Computed values

1. RbTlSiSe<sub>2</sub>S in C2/m, no. 12: r2SCAN+rVV10 occupation n_4p per Se atom 4.7, band center ε_4p − E<sub>VBM</sub> of occupied Se states -1.69 eV, occupation n_3p per S atom 4.7, band center ε_3p − E<sub>VBM</sub> of occupied S states -3.14 eV
2. Sc3IrCu in Cmcm: DFT-r2SCAN occupation n_3d per Sc atom 1.9, centroid of the occupied Sc 3d PDOS (E<sub>F</sub> = 0) -2.03 eV, occupation n_5d per Ir atom 8.1, centroid of the occupied Ir 5d PDOS (E<sub>F</sub> = 0) -3.11 eV, occupation n_3d per Cu atom 9.7, centroid of the occupied Cu 3d PDOS (E<sub>F</sub> = 0) -3.35 eV
3. Y<sub>4</sub>Se<sub>3</sub> in R-3m, no. 166: r2SCAN+rVV10 occupation n_4d per Y atom 2.2, occupation n_4p per Se atom 4.6, centroid of the occupied Se 4p PDOS (E<sub>F</sub> = 0) -5.24 eV
4. HgI<sub>2</sub>Cl in P1, no. 1: r2SCAN+rVV10 occupation n_5d per Hg atom 9.9, band center ε_5d − E<sub>VBM</sub> of occupied Hg states -6.23 eV, occupation n_5p per I atom 5.2, band center ε_5p − E<sub>VBM</sub> of occupied I states -1.67 eV, occupation n_3p per Cl atom 5.5, band center ε_3p − E<sub>VBM</sub> of occupied Cl states -2.25 eV
5. CuAgZn2 in P4/mmm: DFT-r2SCAN occupation n_3d per Cu atom 9.8, centroid of the occupied Cu 3d PDOS (E<sub>F</sub> = 0) -3.45 eV, occupation n_4d per Ag atom 9.9, centroid of the occupied Ag 4d PDOS (E<sub>F</sub> = 0) -5.38 eV, occupation n_3d per Zn atom 10, centroid of the occupied Zn 3d PDOS (E<sub>F</sub> = 0) -7.78 eV
6. Sr2ZrGeO6 in Fm-3m: DFT-r2SCAN occupation n_4d per Zr atom 1.9, band center ε_4d − E<sub>VBM</sub> of occupied Zr states -3.23 eV, occupation n_4s per Ge atom 0.6, band center ε_4s − E<sub>VBM</sub> of occupied Ge states -7.38 eV, occupation n_4p per Ge atom 0.9, band center ε_4p − E<sub>VBM</sub> of occupied Ge states -4.54 eV
7. La<sub>2</sub>Sc<sub>3</sub>Pt<sub>4</sub> in P2<sub>1</sub>/c, no. 14: DFT-r2SCAN occupation n_5d per Pt atom 9.0, centroid of the occupied Pt 5d PDOS (E<sub>F</sub> = 0) -3.68 eV
8. ZnMnN in Cm, no. 8: DFT-r2SCAN occupation n_3d per Zn atom 9.9, centroid of the occupied Zn 3d PDOS (E<sub>F</sub> = 0) -7.43 eV, occupation n_3d per Mn atom 5.5, centroid of the occupied Mn 3d PDOS (E<sub>F</sub> = 0) -3.10 eV, occupation n_2p per N atom 4.3, centroid of the occupied N 2p PDOS (E<sub>F</sub> = 0) -4.54 eV
9. LaPd<sub>4</sub>Sb<sub>2</sub> in P4<sub>2</sub>/mnm, no. 136: DFT-r2SCAN occupation n_5s per Sb atom 1.5, centroid of the occupied Sb 5s PDOS (E<sub>F</sub> = 0) -10.04 eV, occupation n_5p per Sb atom 3.4, centroid of the occupied Sb 5p PDOS (E<sub>F</sub> = 0) -3.57 eV
10. SmAu2Si2 in I4/mmm: DFT-r2SCAN occupation n_5d per Sm atom 2.3, centroid of the occupied Sm 5d PDOS (E<sub>F</sub> = 0) -3.00 eV, occupation n_5d per Au atom 9.6, centroid of the occupied Au 5d PDOS (E<sub>F</sub> = 0) -5.80 eV, occupation n_3p per Si atom 3.1, centroid of the occupied Si 3p PDOS (E<sub>F</sub> = 0) -4.26 eV
11. Rb<sub>2</sub>WClF<sub>6</sub> in P1, no. 1: r2SCAN+U occupation n_4p per Rb atom 6.0, band center ε_4p − E<sub>VBM</sub> of occupied Rb states -9.28 eV, occupation n_5d per W atom 2.9, band center ε_5d − E<sub>VBM</sub> of occupied W states -5.77 eV, occupation n_3p per Cl atom 5.8, band center ε_3p − E<sub>VBM</sub> of occupied Cl states -0.48 eV
12. TlCu6O8Br in Fm-3m: DFT-r2SCAN occupation n_4p per Br atom 5.7, centroid of the occupied Br 4p PDOS (E<sub>F</sub> = 0) -2.35 eV, occupation n_2p per O atom 5.0, centroid of the occupied O 2p PDOS (E<sub>F</sub> = 0) -4.17 eV
13. CsHoSiS4 in P212121: r2SCAN+rVV10 occupation n_5p per Cs atom 6.0, band center ε_5p − E<sub>VBM</sub> of occupied Cs states -7.36 eV, occupation n_5d per Ho atom 1.7, occupation n_3p per Si atom 2.2, occupation n_3p per S atom 4.8, band center ε_3p − E<sub>VBM</sub> of occupied S states -1.81 eV
14. tetragonal CrB: DFT-r2SCAN occupation n_3d per Cr atom 5.1, centroid of the occupied Cr 3d PDOS (E<sub>F</sub> = 0) -2.98 eV, occupation n_2p per B atom 2.5, centroid of the occupied B 2p PDOS (E<sub>F</sub> = 0) -5.45 eV
15. Ba<sub>6</sub>RhP<sub>2</sub>I<sub>3</sub> in C2/m, no. 12: r2SCAN+rVV10 occupation n_5p per Ba atom 6.0, band center ε_5p − E<sub>VBM</sub> of occupied Ba states -12.74 eV, occupation n_4d per Rh atom 9.2, band center ε_4d − E<sub>VBM</sub> of occupied Rh states -0.48 eV, occupation n_3p per P atom 5.0, band center ε_3p − E<sub>VBM</sub> of occupied P states -0.38 eV
16. Sn<sub>7</sub>Te<sub>10</sub> in R-3m, no. 166: r2SCAN+rVV10 occupation n_5s per Sn atom 1.7, centroid of the occupied Sn 5s PDOS (E<sub>F</sub> = 0) -6.82 eV, occupation n_5p per Sn atom 2.2, occupation n_5s per Te atom 1.8, centroid of the occupied Te 5s PDOS (E<sub>F</sub> = 0) -11.26 eV, occupation n_5p per Te atom 4.2
17. Ca<sub>2</sub>NiIr<sub>3</sub>Sb<sub>4</sub> in P-4m2, no. 115: DFT-r2SCAN occupation n_3d per Ni atom 9.0, centroid of the occupied Ni 3d PDOS (E<sub>F</sub> = 0) -1.71 eV, occupation n_5d per Ir atom 8.4, centroid of the occupied Ir 5d PDOS (E<sub>F</sub> = 0) -2.96 eV, occupation n_5s per Sb atom 1.6, centroid of the occupied Sb 5s PDOS (E<sub>F</sub> = 0) -10.40 eV
18. La<sub>2</sub>Mg<sub>4</sub>CuAu in Amm2, no. 38: DFT-r2SCAN occupation n_5d per La atom 2.8, centroid of the occupied La 5d PDOS (E<sub>F</sub> = 0) -1.70 eV, occupation n_4f per La atom 0.2, centroid of the occupied La 4f PDOS (E<sub>F</sub> = 0) -1.34 eV, occupation n_3d per Cu atom 9.8, centroid of the occupied Cu 3d PDOS (E<sub>F</sub> = 0) -3.23 eV
19. K<sub>2</sub>La<sub>2</sub>O(BO<sub>3</sub>)<sub>2</sub> in P2<sub>1</sub>/c, no. 14: DFT-r2SCAN occupation n_2p per B atom 1.0, band center ε_2p − E<sub>VBM</sub> of occupied B states -4.00 eV, occupation n_2p per O atom 4.9, band center ε_2p − E<sub>VBM</sub> of occupied O states -2.16 eV
20. TaRu<sub>5</sub> in Cmmm, no. 65: DFT-r2SCAN occupation n_5d per Ta atom 3.7, centroid of the occupied Ta 5d PDOS (E<sub>F</sub> = 0) -3.03 eV, occupation n_4d per Ru atom 7.2, centroid of the occupied Ru 4d PDOS (E<sub>F</sub> = 0) -2.99 eV
21. MnFe2Ge3 in Cmmm: DFT-r2SCAN occupation n_4p per Ge atom 2.9, centroid of the occupied Ge 4p PDOS (E<sub>F</sub> = 0) -3.98 eV
22. CrFe2GaN in C2/m: DFT-r2SCAN occupation n_3d per Cr atom 5.0, centroid of the occupied Cr 3d PDOS (E<sub>F</sub> = 0) -2.18 eV, occupation n_3d per Fe atom 6.6, centroid of the occupied Fe 3d PDOS (E<sub>F</sub> = 0) -3.03 eV, occupation n_4s per Ga atom 1.3, centroid of the occupied Ga 4s PDOS (E<sub>F</sub> = 0) -7.53 eV
23. Ti<sub>2</sub>MnRh<sub>2</sub>CuAl<sub>2</sub> in P-4m2, no. 115: DFT-r2SCAN occupation n_3d per Ti atom 2.8, centroid of the occupied Ti 3d PDOS (E<sub>F</sub> = 0) -2.37 eV, occupation n_3d per Mn atom 6.1, centroid of the occupied Mn 3d PDOS (E<sub>F</sub> = 0) -1.24 eV, occupation n_4d per Rh atom 8.4, centroid of the occupied Rh 4d PDOS (E<sub>F</sub> = 0) -3.38 eV
24. WMo2Te4Se2 in P3m1: r2SCAN+rVV10 occupation n_5p per Te atom 4.1, band center ε_5p − E<sub>VBM</sub> of occupied Te states -3.21 eV, occupation n_4p per Se atom 4.2, band center ε_4p − E<sub>VBM</sub> of occupied Se states -3.81 eV